Sc2BiSe (P63/mmc)
functional: r2SCAN+rVV10
volume of the conventional unit cell: 186.2 Å³
number of formula units Z: 2